Computed values

compound & space group & system & functional & result \\
\hline
In$_2$Pt$_2$Y & P4/nmm, tetragonal & - & r2SCAN & resistivity–mean free path product along the worst axis 48.4 ×10⁻¹⁶ Ω m² \\
ordered Mg$_{0.75}$Cd$_{0.25}$Te & P$\bar{4}$3m, cubic & - & r2SCAN+rVV10 & averaged Mg self-IFC 81 N/m; averaged Cd self-IFC 76 N/m; averaged Te self-IFC 97 N/m \\
PbCaBr$_4$ & P2/m, monoclinic & - & r2SCAN+rVV10 & hole effective mass at 12 degrees from the direction perpendicular to the ab plane 0.59 m0; m$_h$* (12° from a) 2.7 m0; hole effective mass along the b axis 3.4 m0 \\
PdMnF$_4$ & R$\bar{3}$, rhombohedral & - & r2SCAN+U & density 5.34 g cm⁻³; formation energy ΔE$_{cp}$ relative to the most competing phases 22 meV/atom \\
Mn2Co6C & Fm-3m & - & r2SCAN & λ at the reflectance dip 650 nm; dip reflectance 50 % \\
FeK$_2$P$_2$O$_6$ & C2/m, monoclinic & - & r2SCAN+U & energy separation to the next valence band of the same spin 0.98 eV \\
BiPtPd & C2/m, monoclinic & - & r2SCAN & Bi 6p electron count per atom (filled states) 3.0; centre of gravity of the occupied Bi 6p states with respect to the Fermi energy -3.95 eV \\
Au$_2$PtSr$_8$N & P2/m, monoclinic & - & r2SCAN & N(E$_F$) including spin-orbit coupling 0.52 per eV per atom \\
Bi4As3S & Pm & - & r2SCAN+rVV10 & cell volume per atom 27.0 Å³ per atom \\
Mg$_4$As$_2$N & I4/mmm, tetragonal & - & HSE03 & density of states within about 0.2 eV of the Fermi energy 0.411 states/eV per atom \\
A-type La$_2$O$_3$ & - & Ge dopant on a La site adjacent to a native O interstitial & PBE0 & pair binding energy (positive = bound) for Ge$_\text{La}$[1+] + O$_\text{i}$[1+] -> (Ge$_\text{La}$–O$_\text{i}$)[2+] 0.32 eV; pair binding energy (positive = bound) for Ge$_\text{La}$[1+] + O$_\text{i}$[0] -> (Ge$_\text{La}$–O$_\text{i}$)[1+] -0.03 eV; pair binding energy (positive = bound) for Ge$_\text{La}$[1+] + O$_\text{i}$[2-] -> (Ge$_\text{La}$–O$_\text{i}$)[1-] 1.18 eV \\
CuCoAs & P4/nmm, tetragonal & - & r2SCAN & E$_f$ -0.06 eV per atom \\